* PbHg₂ZnF₈ (P2/m): DFT (r2SCAN) hole effective mass along a 1.5 m0, c-axis hole mass mh,c 32 m0
* FePdTeO₆ (C2): r2SCAN+U mh* (∥ b) 12 m0, effective mass of holes in a direction inclined at 11° to [101] 30 m0
* DyAgTe2 (P-421m): r2SCAN+rVV10 ab-plane hole mass 0.50 m0, c-axis hole mass mh,c 0.36 m0
* AgZn₂WO₆ (C2/m): DFT (r2SCAN) hole mass 24° off the ab-plane normal 6.1 m0, effective mass of holes in a direction inclined at 4° to [10−1] 9.4 m0, mh* (∥ b) 11 m0
* C₁₂H₉O₃PSe (R3c): r2SCAN+rVV10 ab-plane hole mass 26 m0, c-axis hole mass mh,c 2.5 m0
* BaCuCo₂F₈ (P-1): r2SCAN+U m*h (∥ [1−10]) 7.3 m0
* Ca₆FeN₅ (P6₃/mcm): DFT (r2SCAN) ab-plane hole mass 3.7 m0
* C10H19NO6 (P1): r2SCAN+rVV10 effective mass of holes in a direction inclined at 9° to [1−1−1] 2.0 m0, effective mass of holes in a direction inclined at 21° to [101] 4.3 m0, effective hole mass at 21 degrees from the direction perpendicular to the a–c plane 15 m0
* Fr₂Cu₂TiTe₄ (C222): r2SCAN+rVV10 mh* (∥ b) 0.79 m0, c-axis hole mass mh,c 1.3 m0, hole effective mass along a 2.2 m0
* CsNiO₂ (C2/c): r2SCAN+U c-axis hole mass mh,c 2.4 m0, hole effective mass perpendicular to the bc plane 20 m0
* ordered Ba₀.₂₅Sr₀.₇₅ZrSe₃ (Pm): r2SCAN+rVV10 m* of holes at 2° from the normal to (100) 0.31 m0, mh* (∥ b) 0.48 m0, hole effective mass at 2° from the c axis 1.6 m0
* Rb₃Ge₂Cl₇ (I4/mmm): r2SCAN+rVV10 ab-plane hole mass 0.12 m0
* CrSbS₃ (P2₁/m): r2SCAN+rVV10 effective mass of holes in a direction inclined at 15° to [10−1] 0.82 m0, effective mass of holes in a direction inclined at 3° to [101] 0.90 m0, mh* (∥ b) 1.0 m0
* ordered LiGa₀.₅Al₀.₅O₂ (Pmn2₁): DFT (r2SCAN) hole effective mass along a 1.2 m0, c-axis hole mass mh,c 7.0 m0
* MnHfCl₆ (R-3): r2SCAN+U+rVV10 ab-plane hole mass 3.9 m0, c-axis hole mass mh,c 15 m0
* LiBaDyTe3 (Cmcm): r2SCAN+rVV10 c-axis hole mass mh,c 0.28 m0, hole effective mass along a 0.82 m0, mh* (∥ b) 1.0 m0